Within r2SCAN meta-GGA, RuFe<sub>4</sub>Ta<sub>5</sub> in P4/mmm, No. 123 is found to have an energy above hull of 41 meV/atom, a cohesive energy of 6.61 eV/atom, a states at Fermi level of 0.57 per eV per atom, an unenhanced Sommerfeld coefficient of 13.5 mJ/(mol K²), a density of 13.91 g/cm³ and a formation energy with spin-orbit coupling of -0.146 eV/atom.